Q: What does r²SCAN give for La2Sr3Sb4 [No. 76]?
A: The total spin moment is 0.00 μB per formula unit.

Q: What does r²SCAN give for Ti2Mn2BiSr3O12 [No. 9]?
A: The total spin moment per formula unit is 7.0 μB.